1. Cs2Pu2HfSe6 (C2/m): r²SCAN+rVV10 energy above the convex hull 10 meV/atom, cohesive energy E_c 4.65 eV atom⁻¹, mass density 6.23 g/cc, ΔH_f (incl. SOC) -1.736 eV atom⁻¹
2. Li6UO6 (R-3m), negative charge carriers (e⁻): r²SCAN+SOC (remark: The undoped crystal's own electrons and holes change the coefficient by 10 μV/K or more up to 10¹⁸ per cm³ at 900 K, and the second set's often at heavier doping and lower temperature too. Those values hang on the gap, and on giving electrons and holes the same relaxation time. r2SCAN usually makes a gap too narrow. HSE06 gives these bands a gap of 3.70 eV; The electrons are so heavy that they may hop rather than move in bands, which the calculation assumes) S (900 K, doping 1e+18 cm⁻³) -810 μV K⁻¹, S (900 K, doping 1e+19 cm⁻³) -617 μV K⁻¹, S (900 K, doping 1e+20 cm⁻³) -418 μV K⁻¹, S (900 K, doping 1e+21 cm⁻³) -214 μV K⁻¹
3. BaPtNiAl5(100) surface (Imm2), film thickness 8.2 Å: DFT-r2SCAN work function 3.82 eV
4. CsNaMg2As2 (P4mm): r²SCAN+rVV10 m* of holes parallel to the (001) plane 0.54 m_0, effective hole mass along the crystallographic c axis 4.9 m_0
5. Ca2FeIrO6 (P21/c): DFT-r2SCAN magnetization M 0.00 μ_B/atom
6. Te2SO7(110) (Pmn21)/SnO2(101) (P42/mnm) interface: r²SCAN+rVV10 with HSE06 band edges valence band offset (Te2SO7 relative to SnO2) 0.516 eV, conduction band offset (Te2SO7 relative to SnO2) 2.49 eV
7. Ca2Ni4Ge3Sb (P-4m2): DFT-r2SCAN density of states at the Fermi level 0.50 per eV per atom
8. BaAuZn2P (I4mm): DFT-r2SCAN lightness (L*) 71, CIELAB a* (+ red, − green) 1, color parameter b* -2, CIELAB chroma C* 2
9. TaW7 (P4/mmm), Mn in dilute solid solution: DFT-r2SCAN (remark: it replaces Ta; with a chemical potential of -0.45 eV for the replaced atom) heat of solution ΔH_sol from the pure element 0.82 eV
10. Li4ZnSe3 (Cc): DFT-r2SCAN V_zz at the Zn nucleus 9.19 ×10²¹ V/m², η_Q(Zn) 0.18, abs(C_Q) for Zn 27.1 MHz, highest nuclear quadrupole resonance frequency of zinc 8.08 MHz
11. Si3N4(10-10) (P63/m) covered by TaC(100) (Fm-3m): r²SCAN+rVV10 (remark: this method failed a lab check: work of separation) interfacial work of separation 1.85 J/m2
12. full-Heusler MnCo2Al, +1.5% biaxial strain parallel to (001): DFT-PBEsol mass density 7.360 g/cc, mean nearest-neighbor separation 2.447 angstrom, d_min(Al–first shell) 2.447 angstrom, maximum distance from Al to its first-shell neighbors 2.447 angstrom, (001) out-of-plane strain -1.613 %
13. Cu2ZnTeO6 (C2/c): r²SCAN+U abs(C_Q) for Zn 21.9 MHz, highest nuclear quadrupole resonance frequency of zinc 6.56 MHz, V_zz at the Te nucleus 6.48 ×10²¹ V/m², η_Q(Te) 0.22
14. Zn3BeSe4 (I-42m), Be_Zn center, Wyckoff position 4d (0, 0.5, 0.25), growth conditions most favorable for the defect: r²SCAN with HSE06 band edges energy of defect formation with the Fermi level at the gap centre 0.09 eV
15. AuSi6F5 (Cmcm): HSE06+D3(BJ) electron effective mass 0.99 m_0
16. Te (R-3), at 1 GPa: DFT-PBEsol lowest q = 0 optical phonon frequency ν_opt (minus sign if imaginary) 67.22 cm^-1
17. stannite-type Ag2FeSnS4: DFT-r2SCAN percent change in lattice parameter a per 1% change in volume 0.35, percent change in lattice parameter c per 1% change in volume 0.30
18. YCo2P2 (Fmmm): r²SCAN+rVV10 theoretical band-gap energy 0.00 eV
19. Hf3Zn2Ga2 (Immm): DFT-r2SCAN imaginary part of the interband dielectric function at 0.5 eV 47, imaginary part of the interband dielectric function at 0.75 eV 30, imaginary part of the interband dielectric function at 1 eV 19, imaginary part of the interband dielectric function at 1.25 eV 16, imaginary part of the interband dielectric function at 1.5 eV 15, imaginary part of the interband dielectric function at 2 eV 14
20. BaCuScS3 (Cmcm), at a temperature of 600 K: DFT-r2SCAN cutoff frequency for 50% of the phonon heat transport 59 cm^-1, cutoff frequency for 90% of the phonon heat transport 182 cm^-1
21. ScGa2 (Cmmm): DFT-r2SCAN NN Ga–Ga separation 2.74 angstrom, minimum Sc–Ga interatomic distance 2.80 angstrom
22. InSb (P21/m): DFT (LDA) (remark: doubtful) density of states within about 0.2 eV of the Fermi energy 0.420 states/eV per atom
23. MnIn (P6/mmm): DFT-r2SCAN average volume per atom 21.3 Å3/atom
24. Cr3FeCo4 (I4/mmm): MEAM (force field) bulk modulus B_0 202 GPa
25. scheelite SmVO4, free holes: r²SCAN+SOC S (300 K, doping 1e+18 cm⁻³) 738 μV K⁻¹, S (300 K, doping 1e+19 cm⁻³) 540 μV K⁻¹, S (300 K, doping 1e+20 cm⁻³) 344 μV K⁻¹, S (300 K, doping 1e+21 cm⁻³) 163 μV K⁻¹
26. C7H6CuIN4 (C2), negative charge carriers (e⁻): r²SCAN+SOC (remark: The electrons are so heavy that they may hop rather than move in bands, which the calculation assumes) S (300 K, doping 1e+18 cm⁻³) -773 μV K⁻¹, S (300 K, doping 1e+19 cm⁻³) -574 μV K⁻¹, S (300 K, doping 1e+20 cm⁻³) -375 μV K⁻¹, S (300 K, doping 1e+21 cm⁻³) -167 μV K⁻¹
27. BaPbF6 (R-3): DFT-r2SCAN elastic tensor component C11 80.7 GPa, elastic tensor component C12 23.8 GPa, elastic tensor component C13 15.3 GPa, elastic tensor component C33 114 GPa, elastic tensor component C44 15.4 GPa, elastic tensor component C14 -5.4 GPa
28. CdGaON (Pca21), free holes: HSE06+SOC S (300 K, doping 1e+18 cm⁻³) 594 μV K⁻¹, S (300 K, doping 1e+19 cm⁻³) 397 μV K⁻¹, S (300 K, doping 1e+20 cm⁻³) 214 μV K⁻¹, S (300 K, doping 1e+21 cm⁻³) 69 μV K⁻¹
29. SrMgPaN3 (P21/m): r²SCAN+SOC valence-band spin-splitting energy 0.00 meV, valence-band spin-splitting strength α_v 0.00 eV Å, conduction-band spin splitting 0.00 meV, CB spin-splitting coefficient α 0.00 eV Å
30. CaYPt (Pnma): DFT-r2SCAN unscreened plasma frequency 1.99 eV, root-mean-square Fermi velocity 2.19 ×10⁵ m/s, figure of merit ρ_0λ 30.0 ×10⁻¹⁶ Ω m², ħω_p,min 1.83 eV, largest intraband plasma frequency 2.23 eV, ρ_0λ along the best axis 25.8 ×10⁻¹⁶ Ω m²
31. CuTi6N4 (Cmcm): DFT-r2SCAN average Bader charge of Cu -1.76 e, average Bader charge of Ti 1.54 e, average Bader charge of N -1.87 e
32. CsAgSiTe3 (Cmcm): HSEsol theoretical smallest direct band-gap energy E_g,dir 1.86 eV, mass density 4.76 g/cc, energy above the convex hull of competing phases 22 meV/atom